Within r²SCAN, Au6 Li5 Sn1 (Immm) is found to have a bare plasma frequency ω_pl of 5.51 eV, a root-mean-square Fermi velocity of 9.37 ×10⁵ m/s, a resistivity–mean free path product (ρλ) of 15.7 ×10⁻¹⁶ Ω m², a ħω_p,min of 4.80 eV, a largest intraband plasma frequency of 6.01 eV and a ρ_0λ along the best axis of 13.6 ×10⁻¹⁶ Ω m².
Within r²SCAN, Al9 Fe3 Mg1 (C2/m) is found to have a bare plasma frequency ω_pl of 3.25 eV, a root-mean-square Fermi velocity of 3.94 ×10⁵ m/s, a resistivity–mean free path product (ρλ) of 22.0 ×10⁻¹⁶ Ω m², a ħω_p,min of 3.06 eV, a largest intraband plasma frequency of 3.42 eV and a ρ_0λ along the best axis of 20.0 ×10⁻¹⁶ Ω m².
Pd3Au5 (Cmmm) was studied in r²SCAN, where its bare plasma frequency ω_pl equals 6.50 eV, its root-mean-square Fermi velocity equals 9.04 ×10⁵ m/s, its resistivity–mean free path product (ρλ) equals 11.0 ×10⁻¹⁶ Ω m², its ħω_p,min equals 6.37 eV, its largest intraband plasma frequency equals 6.57 eV and its ρ_0λ along the best axis equals 10.6 ×10⁻¹⁶ Ω m².
Within r²SCAN, In1 La3 Ru1 (P6_3/mmc) is found to have a bare plasma frequency ω_pl of 2.02 eV, a root-mean-square Fermi velocity of 3.10 ×10⁵ m/s, a resistivity–mean free path product (ρλ) of 42.6 ×10⁻¹⁶ Ω m², a ħω_p,min of 1.95 eV, a largest intraband plasma frequency of 2.15 eV and a ρ_0λ along the best axis of 38.8 ×10⁻¹⁶ Ω m².
As1 Bi1 Sc4 Se2 (P2/m) was studied in r²SCAN, where its bare plasma frequency ω_pl equals 3.64 eV, its root-mean-square Fermi velocity equals 4.83 ×10⁵ m/s, its resistivity–mean free path product (ρλ) equals 18.9 ×10⁻¹⁶ Ω m², its ħω_p,min equals 3.01 eV, its largest intraband plasma frequency equals 4.03 eV and its ρ_0λ along the best axis equals 15.7 ×10⁻¹⁶ Ω m².
Within r²SCAN, Al1 Hf1 Mo1 Ti1 (P4mm) is found to have a bare plasma frequency ω_pl of 4.15 eV, a root-mean-square Fermi velocity of 4.64 ×10⁵ m/s, a resistivity–mean free path product (ρλ) of 13.7 ×10⁻¹⁶ Ω m², a ħω_p,min of 3.36 eV, a largest intraband plasma frequency of 4.50 eV and a ρ_0λ along the best axis of 11.7 ×10⁻¹⁶ Ω m².
Within r²SCAN, As1 Ni9 Ti2 (P4/mmm) is found to have a bare plasma frequency ω_pl of 1.95 eV, a root-mean-square Fermi velocity of 2.16 ×10⁵ m/s, a resistivity–mean free path product (ρλ) of 29.4 ×10⁻¹⁶ Ω m², a ħω_p,min of 1.24 eV, a largest intraband plasma frequency of 2.22 eV and a ρ_0λ along the best axis of 22.9 ×10⁻¹⁶ Ω m².
Within r²SCAN, B6 Co12 Er1 (R-3m) is found to have a bare plasma frequency ω_pl of 2.77 eV, a root-mean-square Fermi velocity of 2.18 ×10⁵ m/s, a resistivity–mean free path product (ρλ) of 16.8 ×10⁻¹⁶ Ω m², a ħω_p,min of 2.45 eV, a largest intraband plasma frequency of 2.92 eV and a ρ_0λ along the best axis of 16.6 ×10⁻¹⁶ Ω m².